Calculated properties

Ti2W2C3 (R-3m); r2SCAN; V/N 11.1 Å^3/atom
VRuCoSi$_3$ (R3m, rhombohedral), +2% equibiaxial strain in (0001); r2SCAN (remark: doubtful: two programs disagree under PBEsol); V/N 14.3 Å^3/atom